DFT results

Crystal & Space group & Case & Method & Result \\
\hline
La2SnS5 & Pbam & Sb_Sn defect & HSE06 & transition level above valence band (+1/0) 0.43 eV; transition level below conduction band (+1/0) 0.16 eV; transition level above valence band (0/-1) 0.50 eV; transition level below conduction band (0/-1) 0.10 eV \\
Ti6TaZn5 & Immm & - & r²SCAN & states at the Fermi level per eV per atom of its element (Ti 3d) 1.12; states at the Fermi level per eV per atom of its element (Ta 5d) 0.57; states at the Fermi level per eV per atom of its element (Zn 3d) 0.019 \\
Y2Pt3Si2 & Pbam & - & r²SCAN & reflectance (450 nm) 46 %; reflectance (550 nm) 48 %; reflectance (633 nm) 50 %; reflectance (650 nm) 49 % \\
Y3NiIr2In3 & P-62m & - & r²SCAN & shear modulus 42.1 GPa; Young's modulus 112 GPa; Poisson ratio 0.33; density 9.42 g/cm³; hydrostatic bulk modulus 110 GPa; universal anisotropy index 0.57 \\